Simulation summary

Within HSE06, a (010)-oriented surface of indium gallium bromide (InGaBr4) [P2/c] (outermost layer 2 Br, subsurface In, from the bulk band edges) is found to have a surface electron affinity of 3.51 eV.
Within HSE06, the (011) surface of GaIrS [Pmn21] (ending in half a plane of S over Ga and Ir, from the bulk band edges) is found to have a surface electron affinity of 4.75 eV.